Computed values

When valence-band holes in ZrVO₄F (C2/m) is calculated with HSE06 + spin-orbit coupling (remark: The holes are so heavy that they may hop rather than move in bands, which the calculation assumes), the Seebeck coefficient at 900 K and a carrier concentration of 1e+18 cm⁻³ is 814 μV/K, the Seebeck coefficient at 900 K and a carrier concentration of 1e+19 cm⁻³ is 616 μV/K, the Seebeck coefficient at 900 K and a carrier concentration of 1e+20 cm⁻³ is 417 μV/K and the Seebeck coefficient at 900 K and a carrier concentration of 1e+21 cm⁻³ is 214 μV/K. When valence-band holes in YIr₄B₄ (P4₂/n) is calculated with HSE06 + spin-orbit coupling, the Seebeck coefficient at 900 K and a carrier concentration of 1e+18 cm⁻³ is 14 μV/K, the Seebeck coefficient at 900 K and a carrier concentration of 1e+19 cm⁻³ is 14 μV/K, the Seebeck coefficient at 900 K and a carrier concentration of 1e+20 cm⁻³ is 14 μV/K and the Seebeck coefficient at 900 K and a carrier concentration of 1e+21 cm⁻³ is 13 μV/K. When n-type carriers in kesterite-type Cu₂ZnSiSe₄ is calculated with HSE06 + spin-orbit coupling, the Seebeck coefficient at 900 K and a carrier concentration of 1e+18 cm⁻³ is -418 μV/K, the Seebeck coefficient at 900 K and a carrier concentration of 1e+19 cm⁻³ is -233 μV/K and the Seebeck coefficient at 900 K and a carrier concentration of 1e+20 cm⁻³ is -123 μV/K. We ran HSE06 + spin-orbit coupling on n-type carriers in ordered BaTe₀.₅Se₁.₅ (Immm) and found that its Seebeck coefficient at 900 K and a carrier concentration of 1e+18 cm⁻³ is -8 μV/K, its Seebeck coefficient at 900 K and a carrier concentration of 1e+19 cm⁻³ is -8 μV/K, its Seebeck coefficient at 900 K and a carrier concentration of 1e+20 cm⁻³ is -6 μV/K and its Seebeck coefficient at 900 K and a carrier concentration of 1e+21 cm⁻³ is -2 μV/K. When electrons in SiSeS (P21/c) is calculated with HSE06 + spin-orbit coupling, the Seebeck coefficient at 900 K and a carrier concentration of 1e+18 cm⁻³ is -742 μV/K, the Seebeck coefficient at 900 K and a carrier concentration of 1e+19 cm⁻³ is -544 μV/K, the Seebeck coefficient at 900 K and a carrier concentration of 1e+20 cm⁻³ is -346 μV/K and the Seebeck coefficient at 900 K and a carrier concentration of 1e+21 cm⁻³ is -153 μV/K. We ran HSE06 + spin-orbit coupling on electrons in Ba5SrO6 (C2/m) and found that its Seebeck coefficient at 900 K and a carrier concentration of 1e+18 cm⁻³ is -654 μV/K, its Seebeck coefficient at 900 K and a carrier concentration of 1e+19 cm⁻³ is -456 μV/K, its Seebeck coefficient at 900 K and a carrier concentration of 1e+20 cm⁻³ is -261 μV/K and its Seebeck coefficient at 900 K and a carrier concentration of 1e+21 cm⁻³ is -91 μV/K. When n-type carriers in ZrP₂Se₆ (R3) is calculated with r2SCAN + spin-orbit coupling, the Seebeck coefficient at 900 K and a carrier concentration of 1e+18 cm⁻³ is -764 μV/K, the Seebeck coefficient at 900 K and a carrier concentration of 1e+19 cm⁻³ is -566 μV/K, the Seebeck coefficient at 900 K and a carrier concentration of 1e+20 cm⁻³ is -368 μV/K and the Seebeck coefficient at 900 K and a carrier concentration of 1e+21 cm⁻³ is -168 μV/K. We ran HSE06 + spin-orbit coupling on holes in HfTiS4 (P2/m) and found that its Seebeck coefficient at 900 K and a carrier concentration of 1e+18 cm⁻³ is 599 μV/K, its Seebeck coefficient at 900 K and a carrier concentration of 1e+19 cm⁻³ is 502 μV/K, its Seebeck coefficient at 900 K and a carrier concentration of 1e+20 cm⁻³ is 307 μV/K and its Seebeck coefficient at 900 K and a carrier concentration of 1e+21 cm⁻³ is 129 μV/K.